{"formula": "MgZrIrTl", "sg": "F-43m", "xc": "PET-MAD-S 1.6 (machine-learned potential)", "mean atomic volume [Å³/atom]": 18.6}
{"formula": "Al4N3P", "sg": "P3m1", "case": "at 12 GPa", "xc": "MACE-MPA-0 (machine-learned potential)", "mean atomic volume [Å³/atom]": 11.9}
{"formula": "Y3Mg", "sg": "P4/mmm", "xc": "r2SCAN meta-GGA", "mean atomic volume [Å³/atom]": 30.8}
{"formula": "LaNi9Sc2", "sg": "P6_3/mmc", "xc": "r2SCAN meta-GGA", "mean atomic volume [Å³/atom]": 13.6}
{"formula": "AgGaO4Zn2", "sg": "Ama2", "xc": "DFT (PBEsol)", "remark": "doubtful: it relaxed to a cell whose proportions differ from the given one's by over 8%", "mean atomic volume [Å³/atom]": 12.6}
{"formula": "C5H14Cl2N2O3Pt", "sg": "P-1", "xc": "r2SCAN+rVV10", "mean atomic volume [Å³/atom]": 9.9}
{"formula": "NbO5Sb", "sg": "P4/nmm", "xc": "HSE06 hybrid DFT", "mean atomic volume [Å³/atom]": 14.2}
{"formula": "CrLi3O4", "sg": "P2_12_12_1", "xc": "r2SCAN+U", "mean atomic volume [Å³/atom]": 10.6}